When monoclinic GaCr5S8 (No. 8) is calculated with r2SCAN, the average Bader volume per Ga atom is 25.3 Å³, the average Bader volume per Cr atom is 9.5 Å³ and the average Bader volume per S atom is 23.3 Å³.
When tetragonal C7H9N (No. 78) is calculated with r2SCAN+rVV10, the average Bader volume per C atom is 10.6 Å³, the average Bader volume per H atom is 5.8 Å³ and the average Bader volume per N atom is 15.2 Å³.
We ran r2SCAN+rVV10 on tetragonal Y4Ni3Bi8 (No. 115) and found that its average Bader volume per Y atom is 16.9 Å³, its average Bader volume per Ni atom is 15.8 Å³ and its average Bader volume per Bi atom is 32.6 Å³.
When orthorhombic NbAsSe3 (No. 62) is calculated with r2SCAN+rVV10, the average Bader volume per Nb atom is 14.2 Å³, the average Bader volume per As atom is 22.6 Å³ and the average Bader volume per Se atom is 29.2 Å³.
When triclinic Na2BSO4F3 (No. 2) is calculated with r2SCAN, the average Bader volume per Na atom is 8.5 Å³, the average Bader volume per B atom is 1.0 Å³, the average Bader volume per S atom is 3.5 Å³, the average Bader volume per O atom is 15.9 Å³ and the average Bader volume per F atom is 14.9 Å³.
When Ba6IrPt2Au (R3) is calculated with r2SCAN, the average Bader volume per Ba atom is 35.6 Å³, the average Bader volume per Ir atom is 44.5 Å³, the average Bader volume per Pt atom is 44.5 Å³ and the average Bader volume per Au atom is 47.8 Å³.
When orthorhombic YFe6Al6 (No. 71) is calculated with r2SCAN, the average Bader volume per Y atom is 14.5 Å³, the average Bader volume per Fe atom is 17.0 Å³ and the average Bader volume per Al atom is 11.3 Å³.
We ran r2SCAN on hexagonal YAg2In (No. 194) and found that its average Bader volume per Y atom is 16.6 Å³, its average Bader volume per Ag atom is 23.3 Å³ and its average Bader volume per In atom is 24.4 Å³.
We ran r2SCAN on GeTaS2 (P63/mmc) and found that its average Bader volume per Ge atom is 23.8 Å³, its average Bader volume per Ta atom is 12.8 Å³ and its average Bader volume per S atom is 20.8 Å³.
When hexagonal BaNi9P5 (No. 194) is calculated with r2SCAN, the average Bader volume per Ba atom is 23.3 Å³, the average Bader volume per Ni atom is 11.0 Å³ and the average Bader volume per P atom is 14.8 Å³.
When trigonal Rh3ZnGa2 (No. 164) is calculated with r2SCAN, the average Bader volume per Rh atom is 16.2 Å³, the average Bader volume per Zn atom is 10.2 Å³ and the average Bader volume per Ga atom is 10.8 Å³.
We ran r2SCAN on orthorhombic Mg2CoRhAs2 (No. 72) and found that its average Bader volume per Mg atom is 6.1 Å³, its average Bader volume per Co atom is 12.9 Å³, its average Bader volume per Rh atom is 19.2 Å³ and its average Bader volume per As atom is 26.5 Å³.